[MACE-MPA-0 (machine-learned potential)] SnSiO4 (space group I-4): volume of the unit cell = 223.2 Å³, number of atoms in the cell = 12
[r2SCAN meta-GGA] Ir2RhY3 (space group P4/mmm): volume of the unit cell = 119.6 Å³, number of formula units Z = 1
[HSE06 hybrid DFT] Ga6Ra5O14 (space group Cmc2_1): volume of the unit cell = 1706 Å³, number of formula units Z = 4
[DFT (PBEsol)] Al6Cu2CoIr (space group P3m1): volume of the unit cell = 145.5 Å³, number of formula units Z = 1
[r2SCAN+rVV10] GaFeTl2S4 (space group C2): volume of the unit cell (16 atoms) = 378.6 Å³, volume per atom = 23.66 Å³
[vdW-DF2] tetragonal MoSrO4: volume of the unit cell = 375.8 Å³, number of formula units Z = 4, volume per atom = 15.66 Å³
[DFT (PBEsol)] Al3Rh2Mn (space group P4/mmm): volume of the unit cell (Z = 1) = 77.22 Å³, volume per atom = 12.87 Å³
[DFT (PBEsol)] Hg2Li2TeSe (space group C2/m): volume of the unit cell (24 atoms) = 601.7 Å³
[r2SCAN meta-GGA] PbZr (space group Cmcm): volume of the unit cell = 195.1 Å³, number of atoms in the cell = 8, volume per atom = 24.39 Å³
[DFT (PBEsol)] Sc3AsTe (space group P21/m): volume of the unit cell (Z = 2) = 218.3 Å³
[PET-OMat-S (machine-learned potential)] PdSe (space group P4_2/mmc): volume of the unit cell (4 atoms) = 90.38 Å³
[vdW-DF-cx] Heusler SnMnNi2: volume of the unit cell (16 atoms) = 213.8 Å³, volume per atom = 13.36 Å³
[HSE06 hybrid DFT] In2Ag2MgBa (space group P-3m1): volume of the unit cell = 162.2 Å³, number of atoms in the cell = 6, volume per atom = 27.03 Å³
[r2SCAN meta-GGA] Ga2In5P3As4 (space group R3m): volume of the unit cell (hexagonal axes, 42 atoms) = 1079 Å³, volume per atom = 25.68 Å³
[WC] Li2CdSTe (space group P3m1): volume of the unit cell (5 atoms) = 108.7 Å³
[r2SCAN meta-GGA] Ga9Ru2La3 (space group Immm): volume of the unit cell = 537.6 Å³, number of formula units Z = 2